With r2SCAN+U, we obtain for orthorhombic La2CrSbO7 in No. 74 (T = 300 K) a κph of 4.3 W/mK, a phonon thermal conductivity of the isotopically pure crystal of 4.3 W/mK, a polycrystalline lattice thermal conductivity (100 nm grain size) of 3.0 W/mK, a lattice thermal diffusivity of 1.7 mm²/s, a volumetric specific heat at constant volume of 2.45 MJ/(m³ K) and an anharmonic phonon line width in % of frequency (heat-capacity-weighted average) of 2.5.

With r2SCAN, we obtain for YSc6Se8 in Fm-3m an average Bader charge of Y of 1.81 e, an average Bader charge of Sc of 1.64 e and an average Bader charge of Se of -1.45 e.

Calculations on the (101) surface of Ca5AuZn2 in I4/mcm (ending in half a plane of Ca over Ca and Zn) with r2SCAN yield a half the trace of the surface stress tensor (tensile positive) of 0.7 N/m.

With evGW@r2SCAN, we obtain for pyrophyllite dehydroxylate (Al2Si4O11) (+2.25% (001) biaxial strain) a calculated bandgap of 8.27 eV.

Calculations on tetragonal MoRu in No. 129 with SOGGA11 yield an average DOS within approximately ±0.2 eV of the Fermi level of 0.980 states/eV per atom and a mean magnitude of the group velocity on the Fermi surface of 3.754 10⁵ m/s.

Calculations on orthorhombic SrIrSi in No. 64 with r2SCAN yield a 450 nm reflectance of 36 %, a 550 nm reflectance of 40 %, a 633 nm reflectance of 47 % and a 650 nm reflectance of 48 %.

With r2SCAN, we obtain for orthorhombic La3Al2Sn3 in No. 63 a n(Sn 5s) per atom summed over filled states of 1.3, an occupied Sn 5s band center relative to the Fermi level of -7.55 eV, a n(Sn 5p) per atom summed over filled states of 2.7 and an occupied Sn 5p band center relative to the Fermi level of -2.50 eV.

Calculations on the CaIn2P2(10-10) [P63/mmc]/InGaAs2(100) [P-4m2] [zincblende (110)] interface with r2SCAN+rVV10 with HSE06 band edges yield a valence-band offset (CaIn2P2 minus InGaAs2) of 0.74 eV and a conduction-band offset (CaIn2P2 minus InGaAs2) of 1.32 eV.

With PBEsol, we obtain for cubic TiTaWAl in No. 216 a formation enthalpy of -0.17 eV per atom.

Calculations on tetragonal TiNbMoRu4Ag in No. 99 (2:2 superlattice) with r2SCAN yield a V/N of 15.1 Å³/atom.

Calculations on tetragonal barium iron tantalate (Ba2FeTaO6) in No. 123 (lattice parameters set to Sr2FeTaO6 values) with LDA yield a net spin moment of 0.37 μB/atom.

Calculations on hexagonal SrAuAl in No. 194 with r2SCAN yield a n(Au 5d) per atom summed over filled states of 9.7, an occupied Au 5d band center relative to the Fermi level of -5.02 eV, a n(Al 3p) per atom summed over filled states of 2.7 and an occupied Al 3p band center relative to the Fermi level of -2.09 eV.